Simulation summary

InTe, sheet by SevenNet-l3i5 (machine-learned potential) -> frequency of the lowest Γ-point optical mode (negative values denote imaginary frequencies) 22.27 cm^-1
CuNi$_{14}$Pd (Amm2) by DFT (r2SCAN) -> EFG tensor eigenvalue V$_{zz}$ for Pd -1.17 ×10²¹ V/m², η$_{Q}$(Pd) 0.08, modulus of the palladium nuclear quadrupole coupling e²Qq/h 18.6 MHz, frequency of the uppermost Pd NQR line 5.58 MHz, EFG tensor eigenvalue V$_{zz}$ for Cu -1.38 ×10²¹ V/m², η$_{Q}$(Cu) 0.29
CuKPaSe$_{4}$ (P2$_{1}$/m) by r2SCAN+rVV10 -> EFG tensor eigenvalue V$_{zz}$ for K 0.93 ×10²¹ V/m², η$_{Q}$(K) 0.78, modulus of the potassium nuclear quadrupole coupling e²Qq/h 1.36 MHz, frequency of the uppermost K NQR line 0.747 MHz, EFG tensor eigenvalue V$_{zz}$ for Cu -4.27 ×10²¹ V/m², η$_{Q}$(Cu) 0.64
Sn (100) [I4$_{1}$/amd]/LuS (100) [Fm-3m] interface by r2SCAN+rVV10 -> work per unit area to separate the interface into two free surfaces 1.39 J/m2, d$_{min}$ (film–substrate) 3.01 Å, CPD 1.59 eV
In (101)/Sr-terminated SrSnO$_{3}$ (010) by r2SCAN+rVV10 (remark: this method failed a lab check: a work of adhesion's change between two substrates) -> reversible work per unit area to separate the interface into two free surfaces 0.72 J/m2, work of adhesion (limited to the metal's work of cohesion) 0.72 J/m2, Young–Dupré contact angle 67 degrees
Ca$_{2}$O$_{4}$Sn (Pbam), $\mathrm{Mg_{Sn}}$, sublattice concentration 1/4 by N12 -> total magnetization of the cell 1.999 μ_B, maximum spin magnetic moment on a single atom 0.353 μ_B
C$_{24}$H$_{20}$Cd$_{2}$Cl$_{2}$N$_{12}$O$_{2}$ (P-1) by r2SCAN+rVV10 -> formation energy -0.08 eV atom⁻¹
AsPd (Pnma) by DFT (r2SCAN) -> formation energy -0.29 eV atom⁻¹
Ca2Zr7O16 (R-3), electrons by HSE06 with spin–orbit coupling -> thermoelectric power (TEP) at 300 K with doping of 1e+18 per cubic centimetre -728 uV/K, thermoelectric power (TEP) at 300 K with doping of 1e+19 per cubic centimetre -529 uV/K, thermoelectric power (TEP) at 300 K with doping of 1e+20 per cubic centimetre -330 uV/K, thermoelectric power (TEP) at 300 K with doping of 1e+21 per cubic centimetre -127 uV/K
Li$_{3}$N$_{4}$Sr$_{2}$Ta (Pnnm) by DFT (r2SCAN) -> EFG tensor eigenvalue V$_{zz}$ for Ta 16.8 ×10²¹ V/m², η$_{Q}$(Ta) 0.03, modulus of the tantalum nuclear quadrupole coupling e²Qq/h 1287 MHz, frequency of the uppermost Ta NQR line 276 MHz
ordered Hf$_{0.25}$Zr$_{0.75}$Si (Pm) by DFT (r2SCAN) -> elastic constant C$_{44}$ 147 GPa, elastic constant C$_{55}$ 101 GPa, elastic constant C$_{66}$ 84.4 GPa, elastic constant C$_{15}$ -1.0 GPa, elastic constant C$_{25}$ 0.5 GPa, elastic constant C$_{35}$ -0.6 GPa
BaPdZnAl (R3m) by DFT (r2SCAN) -> formation energy -0.52 eV atom⁻¹
Cu2GaSe2S (Cc) by DFT (r2SCAN) -> elastic constant C$_{46}$ -8.3 GPa
At$_{2}$Er$_{2}$Si (P-3m1) by r2SCAN+rVV10 (remark: 4f levels left out) -> convex hull distance ΔE$_{hull}$ 0.0 meV per atom, D$_{calc}$ 7.93 g cm⁻³, ΔH$_{f}$ (incl. SOC) -1.073 eV atom⁻¹
InS$_{2}$Te (R-3m) by r2SCAN+rVV10 -> plasma energy 3.60 eV, rms band velocity at the Fermi level 6.15 ×10⁵ m/s, ρ·λ 24.6 ×10⁻¹⁶ Ω m², min. plasma freq. 1.82 eV, maximum plasma frequency 4.22 eV, ρ × λ (best axis) 18.4 ×10⁻¹⁶ Ω m²
LaGaO$_{3}$ (100) [Pnma]/SrTa$_{2}$O$_{6}$ (100) [Pnma] interface by r2SCAN+rVV10 -> work per unit area to separate the interface into two free surfaces 2.73 J/m2, d$_{min}$ (film–substrate) 2.02 Å, interfacial dipole energy 0.18 eV
BaSSeSr (R3m) by r2SCAN+rVV10 (remark: without LO-TO splitting) -> highest phonon wavenumber at q = 0 (without LO–TO splitting) 205 cm^-1
Ga$_{4}$RhZr (Cmcm) by DFT (r2SCAN) -> n(Zr 4d) per atom summed over filled states 3.0, Zr 4d-band center vs. E$_{F}$ (occupied states) -2.42 eV, n(Rh 4d) per atom summed over filled states 8.4, Rh 4d-band center vs. E$_{F}$ (occupied states) -3.17 eV, n(Ga 4s) per atom summed over filled states 1.0, Ga 4s-band center vs. E$_{F}$ (occupied states) -6.93 eV
CCoPdY$_{2}$ (P4/mmm) by BEEF-vdW -> cell volume per atom 17.9 Å^3/atom
AgCs$_{2}$S$_{4}$V (Fddd) by r2SCAN+rVV10 -> EFG tensor eigenvalue V$_{zz}$ for V 1.75 ×10²¹ V/m², η$_{Q}$(V) 0.47, modulus of the vanadium nuclear quadrupole coupling e²Qq/h 2.20 MHz, frequency of the uppermost V NQR line 0.460 MHz, EFG tensor eigenvalue V$_{zz}$ for S -3.87 ×10²¹ V/m², η$_{Q}$(S) 0.93
Ge$_{2}$Si (P3m1) by DFT (PBEsol) -> formation energy 0.02 eV atom⁻¹
YSc2InN (P4/mmm), +0.75% uniaxial strain along [110] by DFT (LDA) -> frequency of the lowest Γ-point optical mode (negative values denote imaginary frequencies) 112.6 cm^-1
Ac$_{3}$Al$_{4}$Si$_{6}$ (P-3m1) by DFT (r2SCAN) -> Im ε$_{inter}$ at ħω = 0.5 eV 43, Im ε$_{inter}$ at ħω = 0.75 eV 31, Im ε$_{inter}$ at ħω = 1 eV 17, Im ε$_{inter}$ at ħω = 1.25 eV 15, Im ε$_{inter}$ at ħω = 1.5 eV 18, Im ε$_{inter}$ at ħω = 2 eV 13
Ba$_{3}$SSe$_{2}$ (Immm) by revM06 -> calculated smallest valence-to-conduction band gap at the same k-point 4.480 eV
InKO$_{6}$Se$_{2}$ (Pnma) by DFT (r2SCAN) -> rms displacement u$_{rms}$ of K along [100] at T = 298 K 0.122 Å, r.m.s. amplitude of vibration of potassium parallel to the b axis at 298 K 0.113 Å, root mean square atomic displacement (K, ∥ c, 298 K) 0.133 Å, rms displacement u$_{rms}$ of In along [100] at T = 298 K 0.096 Å, r.m.s. amplitude of vibration of indium parallel to the b axis at 298 K 0.079 Å, root mean square atomic displacement (In, ∥ c, 298 K) 0.091 Å
LaBr2Cl (Cmcm) by DFT (PBEsol) -> formation energy -2.28 eV atom⁻¹
Mg3GeN (Pm-3m), (111) surface by DFT (r2SCAN) -> work function φ 4.25 eV
Bi$_{2}$Pd$_{15}$Sr$_{2}$ (R-3m) by DFT (r2SCAN) -> DOS(E$_{F}$) 0.96 per eV per atom
Cd$_{2}$P$_{4}$SiSn (I-4), $\mathrm{Al_{Sn}}$ by r2SCAN with HSE06 band edges -> transition level ε(1+/0) measured from the VBM 0.01 eV, transition level ε(1+/0) measured down from the CBM 1.94 eV, transition level ε(0/1-) measured from the VBM 0.03 eV, transition level ε(0/1-) measured down from the CBM 1.92 eV
AsLa$_{2}$Mo$_{2}$O$_{12}$Tl (C2/c), temperature: 300 by DFT (r2SCAN) -> highest directional κ$_{L}$ at 300 K (r2SCAN) 1.30 W/m·K, average LTC at 300 K excluding isotope scattering, from r2SCAN Boltzmann transport calculations 1.09 W/m·K, proportion of heat-carrying phonon scattering due to four-phonon interactions in an r2SCAN BTE calculation at 300 K 13.2 %, Λ$_{50}$ at 300 K (phonon BTE, r2SCAN) 3.9 nm, κ$_{L}$ along a at 300 K (BTE, r2SCAN) 1.19 W/m·K, lattice thermal conductivity along the b axis at 300 K (BTE, r2SCAN) 0.92 W/m·K
MgScZr$_{2}$ (Pmm2) by DFT (r2SCAN) -> Sc 3d PDOS at E$_{F}$ (states/eV/Sc atom) 0.81, Zr 4d PDOS at E$_{F}$ (states/eV/Zr atom) 0.87
(0001) InLa$_{4}$Zn$_{2}$ surface (R-3m), d$_{slab}$ = 8.4 Å by BEEF-vdW -> mean density of states in a window of roughly ±0.2 eV centred on E$_{F}$ 1.597 states/eV per atom